DFT results

[r²SCAN] NaSr2AgCl6 (space group R3): cell volume V (hexagonal axes, Z = 3) = 849.5 Å³, volume per atom = 28.32 Å³
[GGA-PBEsol] SiTi (space group I-4m2) (remark: doubtful): cell volume V (4 atoms) = 61.86 Å³
[r²SCAN] USr3N4 (space group #42): cell volume V = 563.5 Å³, number of atoms in the cell = 32
[SevenNet-l3i5+D3(BJ) (machine-learned potential)] K2SBr3I3 (space group #160): cell volume V (hexagonal axes, 27 atoms) = 910.8 Å³
[r2SCAN+rVV10] CdSrCs2I6 (space group #146): cell volume V (hexagonal axes) = 1479 Å³, number of formula units Z = 3, volume per atom = 49.31 Å³
[PET-OMAD-S (machine-learned potential)] L12 Pd3Ti: cell volume V (Z = 1) = 57.83 Å³
[r²SCAN] Ga3Mg (space group #221): cell volume V = 70.95 Å³, number of atoms in the cell = 4
[r²SCAN] In3ZrSc5 (space group #193): cell volume V = 412.2 Å³, number of formula units Z = 2, volume per atom = 22.90 Å³
[GGA-PBE] europium manganite (space group #62): cell volume V = 227.4 Å³, number of formula units Z = 4
[PET-MAD-S 1.6 (machine-learned potential)] Ni3Te2 (space group #11): cell volume V (10 atoms) = 172.4 Å³
[r²SCAN] Sn5BeIr6B (space group #189): cell volume V (Z = 1) = 215.2 Å³
[rev-vdW-DF2] ReVSe3Te (space group #6): cell volume V = 128.3 Å³, number of atoms in the cell = 6, volume per atom = 21.38 Å³
[r²SCAN] NbCoMo4 (space group Cmmm): cell volume V (Z = 2) = 184.6 Å³, volume per atom = 15.38 Å³
[PET-OMAD-S (machine-learned potential)] Al2CTe (space group #160): cell volume V (hexagonal axes, 12 atoms) = 228.1 Å³, volume per atom = 19.01 Å³
[PET-MAD-S 1.6 (machine-learned potential)] Pt2NbHfGe2 (space group #31): cell volume V (Z = 2) = 196.8 Å³, volume per atom = 16.40 Å³
[r²SCAN] MnYPO (space group #166): cell volume V (hexagonal axes) = 397.9 Å³, number of formula units Z = 6
[r²SCAN] Au3Ho (space group #59): cell volume V = 156.2 Å³, number of formula units Z = 2
[PET-OMAD-S (machine-learned potential)] AlIn3N2P2 (space group #8): cell volume V = 301.7 Å³, number of formula units Z = 2, volume per atom = 18.86 Å³
[GGA-PBEsol] AlTl8 (space group #12): cell volume V (18 atoms) = 494.7 Å³, volume per atom = 27.48 Å³
[r2SCAN+SOC] TcK2FCl5 (space group #107): cell volume V = 446.8 Å³, number of atoms in the cell = 18, volume per atom = 24.82 Å³
[r²SCAN] uranyl metavanadate (space group #62): cell volume V = 737.4 Å³, number of atoms in the cell = 44, volume per atom = 16.76 Å³
[rVV10] SrNa2GeS4 (space group #161): cell volume V (hexagonal axes) = 3388 Å³, number of formula units Z = 18
[r2SCAN+rVV10] Cd2MgS3 (space group #36): cell volume V = 579.4 Å³, number of atoms in the cell = 24
[r²SCAN] Ca4SSe3 (space group #166): cell volume V (hexagonal axes) = 611.0 Å³, number of formula units Z = 3, volume per atom = 25.46 Å³
[optB88-vdW] orpiment (As2S3) (space group P21/c): cell volume V (Z = 4) = 475.2 Å³
[r²SCAN] In5P2Sb3 (space group #44): cell volume V = 621.5 Å³, number of formula units Z = 2
[HISS] ZnCuLiMg (space group #216): cell volume V = 248.3 Å³, number of formula units Z = 4
[GGA-PBE] PtCuIrRu (space group #99): cell volume V = 56.14 Å³, number of formula units Z = 1
[r2SCAN+U] CePbLiBr6 (space group #163): cell volume V = 597.4 Å³, number of formula units Z = 2
[GGA-PBEsol] MgCdCu2O4 (space group P4mm): cell volume V = 107.4 Å³, number of atoms in the cell = 8, volume per atom = 13.43 Å³
[BEEF-vdW] Sn2SiGeSe8 (space group P-1): cell volume V = 327.0 Å³, number of formula units Z = 1, volume per atom = 27.25 Å³
[HSE06+D3(BJ)] PNO2Br6 (space group #12): cell volume V (Z = 2) = 499.6 Å³, volume per atom = 24.98 Å³